According to DFT-HSE06, Bi2Si3O9 in P63/m, no. 176 has a unit-cell volume (Z = 2) of 393.4 Å³ and a volume per atom of 14.05 Å³.

At the DFT-r2SCAN level, Mg3WO6 in Ia-3, no. 206 shows a unit-cell volume (80 atoms) of 856.8 Å³ and a volume per atom of 10.71 Å³.

According to DFT-HSE06, Ba3SrRh2H10 in Pmm2, no. 25 has a unit-cell volume of 248.8 Å³ and a number of formula units Z of 1.

At the PET-OMat-S (machine-learned potential) level, Cd5Sn3 in P4/mmm, no. 123 shows a unit-cell volume of 200.6 Å³ and a number of atoms in the cell of 8.